First-principles data

tetragonal Mn1 O4 Rb2 Sn1 (I-4, tetragonal) | r²SCAN+U | energy above hull 30 meV/atom | density 4.56 g/cm³ | formation energy with spin-orbit coupling -1.833 eV/atom
orthorhombic Ag1 F4 Fe1 (Cmcm, orthorhombic) | r²SCAN+U | theoretical least direct gap 1.92 eV
orthorhombic Nd1 Se1 Te2 (Cmcm, orthorhombic) | r²SCAN+rVV10 | elastic constant (C11) 116 GPa | elastic constant (C12) 10.7 GPa | elastic constant (C13) 74.9 GPa | elastic constant (C22) 64.0 GPa | elastic constant (C23) 9.9 GPa | elastic constant (C33) 119 GPa
cubic BeS (110)/orthorhombic Sn2S3 (001) interface | r²SCAN+rVV10 | work of separation 0.21 J/m² | shortest distance across 2.38 Å | interface dipole 0.29 eV
monoclinic Al1 Au2 Sr2 (C2/m, monoclinic) | r2SCAN meta-GGA | states at Fermi level with spin-orbit coupling 0.62 per eV per atom
monoclinic C1 Fe2 Mn1 Sn1 (C2/m, monoclinic) | r2SCAN meta-GGA | states at the Fermi level per eV per atom of its element (Mn 3d) 0.25 | states at the Fermi level per eV per atom of its element (Fe 3d) 0.46 | states at the Fermi level per eV per atom of its element (Sn 5s) 0.023 | states at the Fermi level per eV per atom of its element (Sn 5p) 0.12 | states at the Fermi level per eV per atom of its element (C 2p) 0.054
amorphous Al2O3 with a RuW metal gate | r²SCAN with HSE06 band edges (remark: a learned potential made the glass; doubtful) | hole barrier 4.069 eV
cubic Cd3 Mg1 Te4 (P-43m, cubic), Ag_i center | r²SCAN+rVV10 | binding energy of one added Ag atom -1.86 eV | volume that one added Ag atom takes up 18.0 Å³ | change of the cell's net moment with one Ag atom added 0.00 μB